Calculated properties

perovskite CaTiO3 (Pnma, #62) was studied in G0W0 from r2SCAN, with spin-orbit coupling where it matters, averaged at 300 K, over all directions, where its mean electron mass by G0W0 equals 0.916 mₑ.